## alpha-PbO2 (Pbcn), -1.6% uniaxial strain along [001]
optPBE-vdW results
energy relative to the unstrained structure: 1.406 meV/atom
longitudinal stress in uniaxial tension (+) or compression (−): -1.774 GPa

## Mg₂Cd₅STe₆ (R3m, No. 160), -1.2% biaxial strain in the (0001) plane
PBEsol results
energy relative to the unstrained structure: 2.084 meV/atom
half-trace of the in-plane stress tensor (compression negative): -0.866 GPa

## wurtzite CdS (P6₃mc, No. 186), +4.5% biaxial strain in the (0001) plane, other dimensions held
PET-MAD-S 1.6+D3(BJ) (machine-learned potential) results
energy relative to the unstrained structure: 41.21 meV/atom
half-trace of the in-plane stress tensor (compression negative): 5.354 GPa

## t-HfO₂, +1.2% biaxial strain in the (100) plane
SCAN+rVV10 results
energy relative to the unstrained structure: 2.689 meV/atom
half-trace of the in-plane stress tensor (compression negative): 3.403 GPa